| compound | symmetry | method | result |
|---|---|---|---|
| K2MnZr2S6 | No. 12 | r2SCAN+rVV10 | electric field gradient (EFG) Vzz at potassium nuclei -2.29 ×10²¹ V/m²; asymmetry parameter of the electric field gradient at K 0.09; magnitude of CQ(K) 3.34 MHz; maximum potassium nuclear quadrupole resonance (NQR) frequency 1.67 MHz; electric field gradient (EFG) Vzz at manganese nuclei 0.77 ×10²¹ V/m²; asymmetry parameter of the electric field gradient at Mn 0.30 |
| Hf3ZrAg2 | No. 99 | r2SCAN | electric field gradient (EFG) Vzz at zirconium nuclei -0.47 ×10²¹ V/m²; asymmetry parameter of the electric field gradient at Zr 0.00; magnitude of CQ(Zr) 2.01 MHz; maximum zirconium nuclear quadrupole resonance (NQR) frequency 0.604 MHz |
| Zr6SnN | No. 148 | r2SCAN | electric field gradient (EFG) Vzz at nitrogen nuclei 0.77 ×10²¹ V/m²; asymmetry parameter of the electric field gradient at N 0.00; magnitude of CQ(N) 0.380 MHz; maximum nitrogen nuclear quadrupole resonance (NQR) frequency 0.285 MHz |
| Mg6AuSn | No. 123 | r2SCAN | electric field gradient (EFG) Vzz at tin nuclei 7.60 ×10²¹ V/m²; asymmetry parameter of the electric field gradient at Sn 0.00 |
| BaCa2LaCo | P4/mmm | r2SCAN | electric field gradient (EFG) Vzz at cobalt nuclei 4.88 ×10²¹ V/m²; asymmetry parameter of the electric field gradient at Co 0.00; magnitude of CQ(Co) 49.6 MHz; maximum cobalt nuclear quadrupole resonance (NQR) frequency 10.6 MHz |
| TlAc3O6 | Cmc21 | r2SCAN | electric field gradient (EFG) Vzz at thallium nuclei -20.6 ×10²¹ V/m²; asymmetry parameter of the electric field gradient at Tl 0.60 |
| Sc4CS | No. 12 | r2SCAN | electric field gradient (EFG) Vzz at carbon nuclei 0.24 ×10²¹ V/m²; asymmetry parameter of the electric field gradient at C 0.34; electric field gradient (EFG) Vzz at sulfur nuclei -0.92 ×10²¹ V/m²; asymmetry parameter of the electric field gradient at S 0.56; magnitude of CQ(S) 1.55 MHz; maximum sulfur nuclear quadrupole resonance (NQR) frequency 0.816 MHz |
| ZrIrAs | No. 44 | r2SCAN | electric field gradient (EFG) Vzz at arsenic nuclei 2.41 ×10²¹ V/m²; asymmetry parameter of the electric field gradient at As 0.46; magnitude of CQ(As) 18.1 MHz; maximum arsenic nuclear quadrupole resonance (NQR) frequency 9.39 MHz |
| LaRhPdGa2 | No. 119 | r2SCAN | electric field gradient (EFG) Vzz at palladium nuclei 0.95 ×10²¹ V/m²; asymmetry parameter of the electric field gradient at Pd 0.00; magnitude of CQ(Pd) 15.1 MHz; maximum palladium nuclear quadrupole resonance (NQR) frequency 4.53 MHz; electric field gradient (EFG) Vzz at gallium nuclei -1.78 ×10²¹ V/m²; asymmetry parameter of the electric field gradient at Ga 0.02 |
| Ti2Mo2C3 | No. 12 | r2SCAN | electric field gradient (EFG) Vzz at titanium nuclei -4.17 ×10²¹ V/m²; asymmetry parameter of the electric field gradient at Ti 0.52; magnitude of CQ(Ti) 24.9 MHz; maximum titanium nuclear quadrupole resonance (NQR) frequency 5.18 MHz; electric field gradient (EFG) Vzz at molybdenum nuclei -2.09 ×10²¹ V/m²; asymmetry parameter of the electric field gradient at Mo 0.46 |
| C5H5N3OS | P21/c | r2SCAN+rVV10 | electric field gradient (EFG) Vzz at oxygen nuclei 14.6 ×10²¹ V/m²; asymmetry parameter of the electric field gradient at O 0.52; magnitude of CQ(O) 9.01 MHz; maximum oxygen nuclear quadrupole resonance (NQR) frequency 2.58 MHz; electric field gradient (EFG) Vzz at sulfur nuclei -26.9 ×10²¹ V/m²; asymmetry parameter of the electric field gradient at S 0.67 |
| AgGaAl | No. 156 | r2SCAN | electric field gradient (EFG) Vzz at silver nuclei -3.04 ×10²¹ V/m²; asymmetry parameter of the electric field gradient at Ag 0.00; electric field gradient (EFG) Vzz at gallium nuclei -6.77 ×10²¹ V/m²; asymmetry parameter of the electric field gradient at Ga 0.00; magnitude of CQ(Ga) 28.0 MHz; maximum gallium nuclear quadrupole resonance (NQR) frequency 14.0 MHz |
| C10H14Cu2I2N4Se2 | No. 14 | r2SCAN+rVV10 | electric field gradient (EFG) Vzz at iodine nuclei 26.6 ×10²¹ V/m²; asymmetry parameter of the electric field gradient at I 0.86; magnitude of CQ(I) 443 MHz; maximum iodine nuclear quadrupole resonance (NQR) frequency 120 MHz |
| SrHgRe2O8 | C2/m | r2SCAN+rVV10 | electric field gradient (EFG) Vzz at strontium nuclei 3.55 ×10²¹ V/m²; asymmetry parameter of the electric field gradient at Sr 0.02; magnitude of CQ(Sr) 26.2 MHz; maximum strontium nuclear quadrupole resonance (NQR) frequency 4.36 MHz |
| Zn2Fe(PO4)2 | No. 2 | r2SCAN+U | electric field gradient (EFG) Vzz at phosphorus nuclei -1.43 ×10²¹ V/m²; asymmetry parameter of the electric field gradient at P 0.20 |
| VSbTe4 | No. 12 | r2SCAN+rVV10 | electric field gradient (EFG) Vzz at vanadium nuclei 6.06 ×10²¹ V/m²; asymmetry parameter of the electric field gradient at V 0.84; magnitude of CQ(V) 7.62 MHz; maximum vanadium nuclear quadrupole resonance (NQR) frequency 1.51 MHz; electric field gradient (EFG) Vzz at antimony nuclei 4.26 ×10²¹ V/m²; asymmetry parameter of the electric field gradient at Sb 0.61 |
| wurtzite ZnSe | No. 186 | r2SCAN | electric field gradient (EFG) Vzz at zinc nuclei 0.022 ×10²¹ V/m²; asymmetry parameter of the electric field gradient at Zn 0.00; magnitude of CQ(Zn) 0.066 MHz; maximum zinc nuclear quadrupole resonance (NQR) frequency 0.020 MHz; electric field gradient (EFG) Vzz at selenium nuclei 0.69 ×10²¹ V/m²; asymmetry parameter of the electric field gradient at Se 0.00 |
| Sr2WO5 | Cmcm | r2SCAN | electric field gradient (EFG) Vzz at strontium nuclei -6.62 ×10²¹ V/m²; asymmetry parameter of the electric field gradient at Sr 0.84; magnitude of CQ(Sr) 48.8 MHz; maximum strontium nuclear quadrupole resonance (NQR) frequency 7.65 MHz; electric field gradient (EFG) Vzz at tungsten nuclei 37.9 ×10²¹ V/m²; asymmetry parameter of the electric field gradient at W 0.22 |
| Nb2CuC MAX phase | - | r2SCAN | electric field gradient (EFG) Vzz at niobium nuclei 4.73 ×10²¹ V/m²; asymmetry parameter of the electric field gradient at Nb 0.00; magnitude of CQ(Nb) 36.6 MHz; maximum niobium nuclear quadrupole resonance (NQR) frequency 6.11 MHz; electric field gradient (EFG) Vzz at copper nuclei -6.30 ×10²¹ V/m²; asymmetry parameter of the electric field gradient at Cu 0.00 |
| KAg4F7 | No. 8 | r2SCAN | electric field gradient (EFG) Vzz at potassium nuclei 1.48 ×10²¹ V/m²; asymmetry parameter of the electric field gradient at K 0.82; magnitude of CQ(K) 2.15 MHz; maximum potassium nuclear quadrupole resonance (NQR) frequency 1.19 MHz |
| Ba2In3Ga | No. 8 | r2SCAN | electric field gradient (EFG) Vzz at gallium nuclei 1.28 ×10²¹ V/m²; asymmetry parameter of the electric field gradient at Ga 0.79; magnitude of CQ(Ga) 5.30 MHz; maximum gallium nuclear quadrupole resonance (NQR) frequency 2.91 MHz |
| La2Ag3AuZn4 | No. 115 | r2SCAN | electric field gradient (EFG) Vzz at lanthanum nuclei 1.90 ×10²¹ V/m²; asymmetry parameter of the electric field gradient at La 0.89; magnitude of CQ(La) 9.45 MHz; maximum lanthanum nuclear quadrupole resonance (NQR) frequency 1.85 MHz |
| C26H28Cl2N4O2RuS2 | No. 5 | r2SCAN+rVV10 | electric field gradient (EFG) Vzz at ruthenium nuclei -6.12 ×10²¹ V/m²; asymmetry parameter of the electric field gradient at Ru 0.19; magnitude of CQ(Ru) 68.1 MHz; maximum ruthenium nuclear quadrupole resonance (NQR) frequency 20.3 MHz; electric field gradient (EFG) Vzz at oxygen nuclei 15.3 ×10²¹ V/m²; asymmetry parameter of the electric field gradient at O 0.17 |
| Zr3NiRh2 | Cmmm | r2SCAN | electric field gradient (EFG) Vzz at nickel nuclei -1.71 ×10²¹ V/m²; asymmetry parameter of the electric field gradient at Ni 0.52; magnitude of CQ(Ni) 6.71 MHz; maximum nickel nuclear quadrupole resonance (NQR) frequency 3.50 MHz; electric field gradient (EFG) Vzz at rhodium nuclei -1.62 ×10²¹ V/m²; asymmetry parameter of the electric field gradient at Rh 0.34 |